Calculated properties

| compound | symmetry | functional | remark | result |
|---|---|---|---|---|
| Ca2NbVO6 | P21/c, no. 14 | r²SCAN+U | - | magnetic moment per formula unit 0.00 μB |
| K2CaI2F2 | I4/mmm, no. 139 | optB86b-vdW | - | total magnetic moment 0.00 μB per formula unit |
| LaGdFe2O6 | Pmn21, no. 31 | r²SCAN+U | the magnetic order is undecided | net moment 0.00 μB/formula unit |
| Pr2O3 | P-3m1 | WC | other calculations of this phase find no net moment | total spin moment 4.0 μB per formula unit |
| NaBa2Sr2SiS4 | P-4 | r²SCAN | - | magnetic moment 0.00 μB/formula unit |
| SrCdSbBr | P-3m1 | HSE06+D3 | - | total spin moment 0.00 μB/formula unit |
| RbTl2MnBr6 | P1, no. 1 | r²SCAN+U+rVV10 | - | magnetic moment 4.0 μB per formula unit |
| Co2MnSiO6 | R3, no. 146 | r²SCAN+U | - | net moment 3.0 μB per formula unit |
| FeNbI6 | C2 | r²SCAN+U | - | net moment 3.00 μB per formula unit |
| MnAu2Ga | Fm-3m | PBEsol+SOC | another spin order may be lower | total magnetic moment per formula unit 3.91 μB |
| Ti2Co3Pt3 | R-3m, no. 166 | optB88-vdW | another spin order may be lower | net magnetic moment 2.61 μB/formula unit |
| CoAg2CuIn2 | P3m1, no. 156 | LDA | another spin order may be lower | magnetic moment 1.01 μB per formula unit |